Simulation summary

At the r²SCAN with HSE06 band edges level, a Fe-on-Tb substitution in TbBi2O4Br in P4/mmm shows a number of unpaired spins in the +1 charge state (4f electrons not counted) of 4, a number of unpaired spins in the 0 charge state (4f electrons not counted) of 5 and a number of unpaired spins in the -1 charge state (4f electrons not counted) of 4.